Simulation summary

When AgGaP2S6 in Pbca is calculated with r2SCAN+rVV10 shifted to the HSE06 gap, the refractive index for 589 nm light polarised parallel to the a-axis is 2.41, the n (E ∥ b, λ = 589 nm) is 2.58 and the refractive index at 589 nm for light polarized along c is 2.45.

When Rb3Y2(BO3)3 in Pna2_1 is calculated with r2SCAN shifted to the HSE06 gap, the refractive index for 589 nm light polarised parallel to the a-axis is 1.68, the n (E ∥ b, λ = 589 nm) is 1.70 and the refractive index at 589 nm for light polarized along c is 1.67.

We ran r²SCAN on Ba2AgAl3 in Cm and found that its imaginary dielectric function ε_2 (interband only) at 3 eV is 12 and its imaginary dielectric function ε_2 (interband only) at 5 eV is 4.1.

When chlorine replacing oxygen in LiTlHPO3 in C2 (4c site (0.15, 0.56, 0.59), in equilibrium with the host's decomposition products) is calculated with r2SCAN+rVV10 with HSE06 band edges, the E_form at the VBM (q = +1) is -0.65 eV, the E_form at the VBM (q = 0) is 2.81 eV and the E_form at the VBM (q = -1) is 5.77 eV.

We ran r²SCAN on Ti2NbAl3 in Cmmm and found that its average volume per atom is 16.2 Å³ per atom.

When Ba3In2GeSi in Imm2 is calculated with HSE, the theoretical band gap is 0.00 eV.

When HoSI in Pmmn (temp. 300 K) is calculated with r2SCAN+rVV10, the wavenumber below which vibrational modes carry 50% of the heat current is 53 cm⁻¹ and the wavenumber below which vibrational modes carry 90% of the heat current is 227 cm⁻¹.

When an oxygen-site vacancy in Ba3Sr4O7 in Immm (Wyckoff 4j, x = 0.5, y = 0, z = 0.07) is calculated with r2SCAN with HSE06 band edges (remark: further charges may be stable), the no. of unpaired e⁻ (charge +2) is 0.00, the no. of unpaired e⁻ (charge +1) is 1 and the no. of unpaired e⁻ (charge 0) is 0.00.

When CdSiAsP in Cc is calculated with HSE06 with spin–orbit coupling, the thermoelectric power of the undoped crystal along its second-best conducting axis at 900 K is -383 μV K⁻¹ and the Seebeck coefficient α without doping (third most conductive axis, T = 900 K) is -195 μV K⁻¹.

When Tl3TeF in Pm-3m is calculated with r2SCAN+rVV10, the formation energy relative to the convex hull is 54 meV per atom, the cohesive energy of the solid is 3.00 eV atom⁻¹, the calculated density is 8.80 g/cm³ and the energy of formation including the spin-orbit interaction is -0.823 eV atom⁻¹.

We ran r²SCAN on RhPt2Ga2 in Cmmm and found that its calculated density is 14.21 g/cm³, its average distance from each atom to its closest neighbor is 2.567 Å, its lattice constant a is 2.953 Å, its unit cell dimension b is 16.79 Å, its unit cell dimension c is 2.982 Å and its average distance from Ga to its 13 nearest neighbors is 2.743 Å.

We ran r²SCAN on UNiAl in P-62m and found that its density of electronic states at ε_F is 0.52 per eV per atom.

When K2S2O6 in P321 is calculated with r²SCAN, the frequency ω of the strongest infrared-active mode is 1234 cm⁻¹, the intensity of the strongest IR band is 1496 km/mol, the total infrared absorption intensity is 3502 km/mol and the highest LO frequency of the IR-active modes is 1286 cm⁻¹.

When In3AlP3As in Cm is calculated with PBE0, the theoretical lowest direct bandgap is 2.337 eV.

When Cd4ZnS5 in I-4m2 is calculated with GGA-PBEsol, the theoretical lowest direct bandgap is 1.125 eV.

When Ta2Si in I4/mcm is calculated with PBEsol with spin–orbit coupling, the resistivity ρ at 300 K is 40.0 uOhm cm. As measured, it has a resistivity of 124 μΩ cm (293 K).

When Sr2MnSbO6 in I4/m is calculated with r2SCAN+U and HSE06, the highest LO frequency of the IR-active modes is 778 cm⁻¹.

When CdMnO3 in R-3 is calculated with HSE, the largest sphere-integrated Mn moment magnitude is 2.69 μB.

When SrCaMnGaO5 in C2 is calculated with r2SCAN+U, the 2p-projected electron count per O site in the occupied bands is 5.2 and the normalized first moment of the occupied O 2p projected density of states about the VBM is -2.48 eV.

We ran PBEsol+DMFT at 600 K with a fixed double counting, paramagnetic on TaMoMn2 in Fm-3m (double counting: fixed, bands: pbesol, kelvin: 600) and found that its DMFT-calculated electronic gap of the paramagnet is 0.0 eV, its DMFT mass enhancement is 1.37, its linear specific-heat coefficient γ (DMFT, per f.u.) is 15.7 mJ/(mol K²), its maximum single-axis long-lived local moment of the paramagnetic phase from DMFT is 0.46 μB and its maximum DMFT instantaneous local moment √⟨m_z²⟩ is 1.90 μB.

We ran r²SCAN on La2P4O13 in C2/c and found that its ΔE_f is -2.90 eV atom⁻¹.

When the (100) Y3Ag2Zn9 surface in Immm (Y3Ag2Zn9-terminated, with Y3Ag2Zn9 beneath) is calculated with r²SCAN, the average surface stress (f_xx + f_yy)/2 (positive in tension) is 1.2 N/m.

We ran r²SCAN on PdPt2AuO6 in Cmmm and found that its DOS(E_F) (with SOC) is 0.11 per eV per atom.

When Sr3Pd3Ga2 in Cmcm is calculated with r²SCAN, the absorption cross section per unit volume of a small sphere in water from 400 to 700 nm is 29 μm²/μm³ and the absorption cross section per unit volume of a small sphere in water from 700 to 1350 nm is 5.3 μm²/μm³.